Crystal; Space group; Theory; Result
cubic calcium scandate (CaSc2O4); Fd3̄m; a learned potential, harmonic, on a structure that the potential relaxed and DFT didn't; "upper edge divided by lower edge of the lowest-frequency gap in the phonon spectrum computed with a machine-learning force field (1 without a gap) 1.04; ZPE (MLIP) 68.0 meV/atom; vibrational contribution to the entropy at T = 298 K (ML potential) 116.2 J/(mol K)"
Cs2PtPo2; Immm; PET-MAD, harmonic (on a structure that the potential relaxed and DFT didn't); "upper edge divided by lower edge of the lowest-frequency gap in the phonon spectrum computed with a machine-learning force field (1 without a gap) 1.08; ZPE (MLIP) 13.1 meV/atom; vibrational contribution to the entropy at T = 298 K (ML potential) 274.0 J/(mol K); MLIP harmonic CV(298 K) 123.5 J/(mol K)"